Computed values

Formula	Space group	Theory	Field gradient Vzz (Se) [×10²¹ V/m²]	Field gradient's asymmetry (Se)
Ni3Sb2Se2	C2/m	DFT (r2SCAN)	1.88	0.29